Computed values

According to r2SCAN+rVV10 shifted to the HSE06 gap, PuAg2Br8 (space group C2/m, monoclinic) has a theoretical absorption onset relative to the band gap of 0.29 eV, a direct-transition absorption onset at α = 10 × 10⁴ cm⁻¹ of 1.98 eV and a photovoltaic efficiency limit of a 0.5 μm film from direct optical transitions of 23.4 %.